Calculated properties

Crystal, Symmetry, Case, Method, Result
IrSbP, P2₁/c, "(001) biaxial strain, ε = -0.8%", DD-RSH-CAM, computed E_gap 1.3 eV
Co₃ScSi₂, P6/mmm, -, r²SCAN, elastic tensor component C11 340 GPa; elastic tensor component C12 73.9 GPa; elastic tensor component C13 136 GPa; elastic tensor component C33 409 GPa; elastic tensor component C44 133 GPa
Ba3Cr2S6, R-3c, -, r²SCAN, N_v at 300 K 7.1e+19 cm^-3; ΔE to next VB (same spin) 0.00 eV; energy spacing ΔE between the α- and β-spin valence-band tops 0.49 eV
IrFe₂, C2/m, -, r²SCAN, DOS at E_F with SOC 0.55 per eV per atom; cohesive energy per atom with spin-orbit coupling (SOC) 5.31 eV atom⁻¹
Rb₂SiAs₂, Ibam, -, r2SCAN+rVV10 shifted to the HSE06 gap, computed E_onset − E_g 0.54 eV; direct absorption onset at α = 10 μm⁻¹ 2.55 eV; α_dir(589 nm) 0.00 per μm; η_max of an ideal 0.5 μm thick solar cell (direct transitions only) 12.5 %
MnRhP, P31m, "Ru substituting for Rh, 1 in 9", HISS, electronic density of states near the Fermi level (within about 0.4 eV) 0.330 states/eV per atom; spin polarization ratio near the Fermi energy -7.86 %; total spin moment per cell 34.28 μ_B; maximum atom-resolved spin moment 4.162 μ_B
NiY₂Se, Cmcm, -, r²SCAN, Y 4d contribution to N(E_F) in states per eV per Y atom 0.96; Ni 3d contribution to N(E_F) in states per eV per Ni atom 0.51; Se 4p contribution to N(E_F) in states per eV per Se atom 0.084
Mg2FeIr5B2, P4/mbm, -, r²SCAN, elastic tensor component C11 375 GPa; elastic tensor component C12 174 GPa; elastic tensor component C13 147 GPa; elastic tensor component C33 469 GPa; elastic tensor component C44 123 GPa; elastic tensor component C66 115 GPa